## Ga3AlP3As (space group Pm)
vdW-DF-C09 results
remark: doubtful: it includes the strain energy of another functional's geometry
formation energy: -0.40 eV atom⁻¹

## RhPdAuSn (space group F-43m)
r²SCAN results
formation energy: -0.29 eV atom⁻¹